DFT results

DFT (r2SCAN) predicts that LaPtCuSn$_{2}$ intermetallic (space group #119) has a states at the Fermi level per eV per atom of its element (La 5d) of 0.62, a states at the Fermi level per eV per atom of its element (La 4f) of 0.094, a states at the Fermi level per eV per atom of its element (Pt 5d) of 0.24, a states at the Fermi level per eV per atom of its element (Cu 3d) of 0.11, a states at the Fermi level per eV per atom of its element (Sn 5s) of 0.045 and a states at the Fermi level per eV per atom of its element (Sn 5p) of 0.29.